DFT results

formula & space group & case & functional & remark & result \\
\hline
hexagonal BeCsSb & P6̄m2, No. 187 & - & GGA-PBEsol & - & volume 30.8 Å³/atom \\
Sr2CuS3 & Immm & - & r²SCAN & - & permittivity at 633 nm (ε1) 5.2; permittivity at 633 nm (ε2) 0.73 \\
triclinic C₆H₅O₄N₃ & P1̄, No. 2 & - & r²SCAN+rVV10 & - & bulk modulus 17 GPa \\
SrN₂O₆(100) covered by NbP(001) & - & - & r²SCAN+rVV10 & - & shortest distance across 1.78 Å \\
monoclinic EuAsO₂Br & P2₁/m, No. 11 & - & r²SCAN & - & electron mass (along b) 0.40 m_e; electron mass (at 3° from [10−1]) 1.6 m_e; electron mass (at 4° from [101]) 14 m_e \\
CaSb2Te4 & R-3m & - & HSE06+SOC & - & undoped conductivity over relaxation time (a, 300 K) 3.7e-05 ×10¹⁸ per Ω m s; undoped conductivity over relaxation time (a, 600 K) 0.019 ×10¹⁸ per Ω m s; undoped conductivity over relaxation time (a, 900 K) 0.19 ×10¹⁸ per Ω m s; undoped conductivity over relaxation time (c, 300 K) 8.3e-06 ×10¹⁸ per Ω m s; undoped conductivity over relaxation time (c, 600 K) 0.0036 ×10¹⁸ per Ω m s; undoped conductivity over relaxation time (c, 900 K) 0.034 ×10¹⁸ per Ω m s \\
cubic Au₂MgY & Fm3̄m, No. 225 & (110) facet, outermost layer Au2MgY, subsurface Au2MgY & r²SCAN & - & surface energy 1.05 J/m2 \\
triclinic CaGe₂O₅ & P1̄, No. 2 & - & PET-OMat-S (machine-learned potential) & - & lowest optical phonon at the zone centre (negative if imaginary) 94.97 cm⁻¹ \\
KNbN2 & P41212 & - & HSE & - & computed least direct gap 2.67 eV \\
La2MoO6 & P21/c & neutral Mo-on-La antisite, 36-atom cell & PBEsol+DMFT & - & largest lasting moment of a d shell in the paramagnet 2.709 μB; largest instantaneous moment of a d shell 2.908 μB \\
monoclinic CuAgF₄ & P2₁/c, No. 14 & - & HSE & - & computed band gap 2.16 eV \\
LiMnTiO4 & C2/c & - & r²SCAN+U shifted to the HSE06 gap & - & refractive index at 589 nm (nearly perpendicular to the ab plane) 2.05; refractive index at 589 nm (at 6° from a) 2.25; refractive index at 589 nm (along b) 2.31 \\
tetragonal ZnAgAu₂ & P4/mmm, No. 123 & pressurized to 4 GPa & GGA-PBEsol & - & volume 15.6 Å³/atom \\
orthorhombic Sc₂SrS₄ & Pnma, No. 62 & Mg_{Sc}, 4c position, (x, y, z) = (0.06, 0.25, 0.39) & HSE & - & transition level above valence band (+1/-1) 0.26 eV; transition level below conduction band (+1/-1) 2.07 eV \\
hexagonal LuRbO₂ & P6₃/mmc, No. 194 & neutral V_{Rb}, 32-atom cell, μi = μi(pure element) & PET-OMat-S (machine-learned potential) & - & defect formation energy 1.83 eV \\
BaZn3Al2 & P6/mmm & spin-orbit: if heavy & r²SCAN & - & resistivity at 300 K of a square wire 8 nm wide in r2SCAN, with any correction for spin-orbit coupling 29.7 μΩ cm \\
tetragonal BaTiO₃(100) covered by Lu(101̄0) & - & - & r²SCAN+rVV10 with HSE06 band edges & this method failed a lab check: a barrier's change between two metals on one substrate & electron barrier 0.02 eV; hole barrier 3.27 eV \\
hexagonal ReWC₂ & P6₃/mmc, No. 194 & (202̄1) facet & r²SCAN & - & surface energy 3.30 J/m2 \\
rhombohedral TiFe₂BaO₆ & R3m, No. 160 & - & r²SCAN+U & the magnetic order is undecided & largest atomic moment 3.92 μB; magnetisation 0.12 T; lead of parallel spins over the best other order -195 meV per magnetic atom \\
amorphous Ti₀.₅₄Zr₀.₃₃Ta₀.₁₃O₂.₀₆ & - & - & r²SCAN with HSE06's shift & a learned potential made the glass & computed Tauc gap 4.219 eV; refractive index at 633 nm 2.307 \\
tetragonal Al₃RuSc₁₂ & P4/mmm, No. 123 & - & r²SCAN & - & states at the Fermi level 0.77 per eV per atom \\
trigonal ZnMgEuN₂ & P3m1, No. 156 & - & r²SCAN & - & energy of formation -0.72 eV/atom \\
NiAs-type SnIr & - & - & PET-OMat-S (machine-learned potential) & without LO-TO splitting & top optical phonon 169 cm-1 \\
rhombohedral ZrNa₂Br₆ & R3̄, No. 148 & - & diffusion Monte Carlo on cohesion (with LDA's fixed nodes, against r²SCAN+rVV10) & - & correction by diffusion Monte Carlo to the cohesive energy -0.01 eV per atom \\